First-principles data

Q: What does PET-MAD-S 1.6 (machine-learned potential) give for Cu2MoRu [P4/mmm]?
A: The elastic constant C44 is 90.09 GPa, the Poisson's ratio (Voigt–Reuss–Hill average) is 0.401, the aggregate compressional wave velocity VP is 4.867 km s⁻¹, the polycrystalline transverse sound velocity is 1.977 km s⁻¹ and the Debye temperature (elastic) is 281.7 K.